Q: What does a learned potential, on slabs that it relaxed and DFT didn't give for La2Os2I [P-6m2] (face: (0 0 1))?
A: The mean surface energy of the equilibrium shape, from slabs that a learned potential relaxed and DFT didn't is 0.90 J/m², the share of the equilibrium shape on its main form of face, from slabs that a learned potential relaxed and DFT didn't is 42 %, the flatness of the equilibrium shape, from slabs that a learned potential relaxed and DFT didn't is 2.31, the elongation of the equilibrium shape, from slabs that a learned potential relaxed and DFT didn't is 1, the sphericity of the equilibrium shape, from slabs that a learned potential relaxed and DFT didn't is 0.85 and the share of the equilibrium shape on {001}, from slabs that a learned potential relaxed and DFT didn't is 42 %.

Task: estimate the a learned potential, on slabs that it relaxed and DFT didn't result for La2Ti2O7 [Cmc21].
Answer: mean surface energy of the equilibrium shape, from slabs that a learned potential relaxed and DFT didn't 1.19 J/m², share of the equilibrium shape on its main form of face, from slabs that a learned potential relaxed and DFT didn't 39 %, flatness of the equilibrium shape, from slabs that a learned potential relaxed and DFT didn't 1.48, elongation of the equilibrium shape, from slabs that a learned potential relaxed and DFT didn't 1.08 and sphericity of the equilibrium shape, from slabs that a learned potential relaxed and DFT didn't 0.87

Q: What does a learned potential, on slabs that it relaxed and DFT didn't give for CaGaC3 [P6/mmm]?
A: The mean surface energy of the equilibrium shape, from slabs that a learned potential relaxed and DFT didn't is 1.19 J/m², the share of the equilibrium shape on its main form of face, from slabs that a learned potential relaxed and DFT didn't is 45 %, the flatness of the equilibrium shape, from slabs that a learned potential relaxed and DFT didn't is 3.01, the elongation of the equilibrium shape, from slabs that a learned potential relaxed and DFT didn't is 1 and the sphericity of the equilibrium shape, from slabs that a learned potential relaxed and DFT didn't is 0.78.

Task: estimate the a learned potential, on slabs that it relaxed and DFT didn't result for MoCoB [Pnma].
Answer: mean surface energy of the equilibrium shape, from slabs that a learned potential relaxed and DFT didn't 3.69 J/m², share of the equilibrium shape on its main form of face, from slabs that a learned potential relaxed and DFT didn't 28 %, flatness of the equilibrium shape, from slabs that a learned potential relaxed and DFT didn't 1.02, elongation of the equilibrium shape, from slabs that a learned potential relaxed and DFT didn't 1.01 and sphericity of the equilibrium shape, from slabs that a learned potential relaxed and DFT didn't 0.97